Y2PdAuAl4 [Amm2], (010) surface, 10.9 Å film | r²SCAN | mean distance to the closest neighbouring atom: 2.677 Å | vertical distance between the film's topmost and bottommost nuclei: 8.903 Å | separation of the closest pair of atoms: 2.562 Å
Ga₂AlP₂As [P-3m1], with the lattice vectors of In₂AlP₂As | PBEsol | mean distance to the closest neighbouring atom: 2.661 Å | mean bond length between the Ga site and its 6 nearest neighbours: 2.725 Å